Simulation summary

monoclinic LiPbRu2O8 (#12)
functional: r2SCAN meta-GGA
(ρλ)_max (worst transport axis): 181 ×10⁻¹⁶ Ω m²
degree of transport spin polarisation: 100 %

monoclinic RhZr2Te4 (#12)
functional: r2SCAN+rVV10
(ρλ)_max (worst transport axis): 32.0 ×10⁻¹⁶ Ω m²

tetragonal FeCoIr2 (#119)
functional: r2SCAN meta-GGA
(ρλ)_max (worst transport axis): 10.2 ×10⁻¹⁶ Ω m²
degree of transport spin polarisation: -6 %

monoclinic Ni8RhIr2 (#12)
functional: r2SCAN meta-GGA
(ρλ)_max (worst transport axis): 10.8 ×10⁻¹⁶ Ω m²
degree of transport spin polarisation: 13 %

HfZr2As3 (Immm)
functional: r2SCAN meta-GGA
(ρλ)_max (worst transport axis): 14.7 ×10⁻¹⁶ Ω m²

Ba2AuZn7 (P-4m2)
functional: r2SCAN meta-GGA
(ρλ)_max (worst transport axis): 22.2 ×10⁻¹⁶ Ω m²

hexagonal TiTaGeC (#187)
functional: r2SCAN meta-GGA
(ρλ)_max (worst transport axis): 19.3 ×10⁻¹⁶ Ω m²

orthorhombic Co3RhPt4 (#51)
functional: r2SCAN meta-GGA
(ρλ)_max (worst transport axis): 15.8 ×10⁻¹⁶ Ω m²
degree of transport spin polarisation: 33 %

orthorhombic LaAlGe2 (#63)
functional: r2SCAN meta-GGA
(ρλ)_max (worst transport axis): 44.8 ×10⁻¹⁶ Ω m²

rhombohedral Ca2Rh3In (#166)
functional: r2SCAN meta-GGA
(ρλ)_max (worst transport axis): 16.9 ×10⁻¹⁶ Ω m²

Mg3Au7 (C2/m)
functional: r2SCAN meta-GGA
(ρλ)_max (worst transport axis): 14.1 ×10⁻¹⁶ Ω m²

YbGa2Al2 (I4/mmm)
functional: r2SCAN meta-GGA
(ρλ)_max (worst transport axis): 25.9 ×10⁻¹⁶ Ω m²

orthorhombic YNiGa3 (#62)
functional: r2SCAN meta-GGA
(ρλ)_max (worst transport axis): 51.9 ×10⁻¹⁶ Ω m²

monoclinic Ti20Si12C (#10)
functional: r2SCAN meta-GGA
(ρλ)_max (worst transport axis): 36.8 ×10⁻¹⁶ Ω m²

tetragonal TiVCo2 (#123)
functional: r2SCAN meta-GGA
(ρλ)_max (worst transport axis): 14.8 ×10⁻¹⁶ Ω m²
degree of transport spin polarisation: 51 %

LiLaMg11 (C2/m)
functional: r2SCAN meta-GGA
(ρλ)_max (worst transport axis): 31.5 ×10⁻¹⁶ Ω m²

orthorhombic Y3RhIr2 (#65)
functional: r2SCAN meta-GGA
(ρλ)_max (worst transport axis): 31.3 ×10⁻¹⁶ Ω m²

monoclinic Tl3BiSn2Te6 (#12)
functional: r2SCAN+rVV10
(ρλ)_max (worst transport axis): 35.1 ×10⁻¹⁶ Ω m²

orthorhombic ScMn2 (#63)
functional: r2SCAN meta-GGA
(ρλ)_max (worst transport axis): 35.9 ×10⁻¹⁶ Ω m²
degree of transport spin polarisation: 39 %

Sc2CoNi3Si4 (P-4m2)
functional: r2SCAN meta-GGA
(ρλ)_max (worst transport axis): 19.4 ×10⁻¹⁶ Ω m²

tetragonal Ba3Au2In (#123)
functional: r2SCAN meta-GGA
(ρλ)_max (worst transport axis): 31.3 ×10⁻¹⁶ Ω m²

La3Pd2B2N3 (I4/mmm)
functional: r2SCAN meta-GGA
(ρλ)_max (worst transport axis): 31.1 ×10⁻¹⁶ Ω m²

ZrTi3Sb4 (R3)
functional: r2SCAN meta-GGA
(ρλ)_max (worst transport axis): 18.6 ×10⁻¹⁶ Ω m²

tetragonal Mg4Cu3Au (#123)
functional: r2SCAN meta-GGA
(ρλ)_max (worst transport axis): 9.58 ×10⁻¹⁶ Ω m²

tetragonal Ru2TiIn (#123)
functional: r2SCAN meta-GGA
(ρλ)_max (worst transport axis): 22.7 ×10⁻¹⁶ Ω m²

tetragonal LaEuIr2B2N2 (#99)
functional: r2SCAN meta-GGA
(ρλ)_max (worst transport axis): 44.3 ×10⁻¹⁶ Ω m²
degree of transport spin polarisation: -40 %

tetragonal ZrCuSiP (#129)
functional: r2SCAN meta-GGA
(ρλ)_max (worst transport axis): 56.7 ×10⁻¹⁶ Ω m²

orthorhombic Zr2IrCu (#26)
functional: r2SCAN meta-GGA
(ρλ)_max (worst transport axis): 29.9 ×10⁻¹⁶ Ω m²

orthorhombic Sr3Au8 (#71)
functional: r2SCAN meta-GGA
(ρλ)_max (worst transport axis): 37.9 ×10⁻¹⁶ Ω m²

PrIr3B2 (P6/mmm)
functional: r2SCAN meta-GGA
(ρλ)_max (worst transport axis): 22.3 ×10⁻¹⁶ Ω m²

tetragonal RhAgIn2 (#123)
functional: r2SCAN meta-GGA
(ρλ)_max (worst transport axis): 13.4 ×10⁻¹⁶ Ω m²

monoclinic La8Ru2Zn (#12)
functional: r2SCAN meta-GGA
(ρλ)_max (worst transport axis): 36.8 ×10⁻¹⁶ Ω m²
degree of transport spin polarisation: 7 %